Calculated properties

When Ga3InN4 (Cm, monoclinic) is calculated with PET-OMAD-S (machine-learned potential), the volume of the conventional unit cell is 198.0 Å³ and the number of formula units Z is 2.
When MnNi3CuGa (C2, monoclinic) is calculated with DFT-r2SCAN, the unit-cell volume (12 atoms) is 139.1 Å³.